We ran rVV10 on BiSbTe3 (space group P2/m) and found that its cell volume (Z = 2) is 351.9 Å³. We ran r²SCAN on ordered ZnSiP0.5As1.5 (space group C2) and found that its volume of the unit cell is 332.5 Å³, its number of atoms in the cell is 16 and its volume per atom is 20.78 Å³. We ran rev-vdW-DF2 on In4Pt (space group Pm-3m) and found that its unit cell volume (5 atoms) is 141.0 Å³. When Ni2MnFe (space group P4/mmm) is calculated with PBEsol, the unit-cell volume is 42.74 Å³ and the number of formula units Z is 1. When Sn2PbCaO6 (space group Pmm2) is calculated with SevenNet-l3i5 (machine-learned potential), the unit cell volume is 140.3 Å³ and the number of formula units Z is 1. We ran r²SCAN on NbLaO3 (space group Pnma) and found that its cell volume is 269.8 Å³ and its number of formula units Z is 4. When SnTi (space group Pnma) is calculated with r²SCAN, the cell volume (8 atoms) is 161.5 Å³. We ran PBEsol on Al5PAs4 (space group R-3m) and found that its unit cell volume (hexagonal axes) is 530.4 Å³, its number of formula units Z is 3 and its volume per atom is 17.68 Å³. We ran PBEsol on Cd2MgSe3 (space group I-4m2) and found that its unit cell volume (Z = 2) is 330.1 Å³ and its volume per atom is 27.51 Å³. When SbAlO3 (space group R3m) is calculated with r²SCAN, the unit cell volume (hexagonal axes, 15 atoms) is 170.1 Å³. When Ga2Al5P4Sb3 (space group R3m) is calculated with r²SCAN, the cell volume V (hexagonal axes, 42 atoms) is 1009 Å³. We ran PBEsol on Sc4Sb3Se (space group Cmmm) and found that its unit cell volume is 373.1 Å³, its number of formula units Z is 2 and its volume per atom is 23.32 Å³. We ran LDA on Na2AgPoF (space group P4/mmm) and found that its volume of the conventional unit cell (5 atoms) is 97.18 Å³ and its volume per atom is 19.44 Å³. When Al2Pt3Ca (space group P6/mmm) is calculated with r²SCAN, the unit cell volume is 105.7 Å³ and the number of atoms in the cell is 6. When PtVGeSi (space group P4mm) is calculated with PET-OMat-S (machine-learned potential), the volume of the unit cell (4 atoms) is 59.03 Å³. When TiAgNaRb2Se4 (space group C222) is calculated with rMS-RPBEl, the unit cell volume is 619.9 Å³ and the number of atoms in the cell is 18. We ran SevenNet-l3i5 (machine-learned potential) on GaYCu2S4 (space group I-4) and found that its cell volume V (16 atoms) is 341.6 Å³. When Pt2CuNi3 (space group C2/m) is calculated with SevenNet-0 (machine-learned potential), the unit cell volume (12 atoms) is 154.0 Å³. We ran EAM (force field) on AgNiMg2 (space group Fm-3m) and found that its unit cell volume is 293.2 Å³, its number of atoms in the cell is 16 and its volume per atom is 18.32 Å³. We ran PBEsol on wurtzite ZnO (space group P63mc) and found that its volume of the unit cell (4 atoms) is 47.44 Å³. We ran SevenNet-0 (machine-learned potential) on ordered Cs0.5Rb1.5KAs (space group P3m1) and found that its volume of the conventional unit cell (8 atoms) is 348.0 Å³ and its volume per atom is 43.50 Å³. When Zr3Ga4 (space group Immm) is calculated with r²SCAN, the unit cell volume is 261.0 Å³ and the number of formula units Z is 2. We ran r2SCAN+D3(BJ) on BiSb3Se6 (space group Pm) and found that its unit cell volume is 277.6 Å³ and its number of atoms in the cell is 10. When Li5SbO5 (space group C2/m) is calculated with HSE06, the unit cell volume (Z = 2) is 211.6 Å³.